Na2O (Pn-3m) by LDA => volume of the unit cell (Z = 2) 119.2 Å³
bcc elemental silver by r2SCAN-L => volume of the unit cell (2 atoms) 35.72 Å³
Ca₂Pd₃Au (R3̄m) by r2SCAN => volume of the unit cell (hexagonal axes, Z = 3) 348.3 Å³
BaPd2Sb2 (P4/nmm) by PBEsol => volume of the unit cell (Z = 2) 237.0 Å³, volume per atom 23.70 Å³
Au₃Mg (I4/mmm) by r2SCAN => volume of the unit cell (Z = 2) 138.4 Å³, volume per atom 17.31 Å³
Nd₂NiGe₃ (Imm2) by r2SCAN => volume of the unit cell 253.2 Å³, number of formula units Z 2
K₃FeO₄ (potassium ferrate(V)) (I4̄2m) by r2SCAN => volume of the unit cell 297.6 Å³, number of atoms in the cell 16, volume per atom 18.60 Å³
BiTe (bismuth monotelluride) (Fm3̄m) by PET-MAD-S 1.6 (machine-learned potential) => volume of the unit cell 269.3 Å³, number of atoms in the cell 8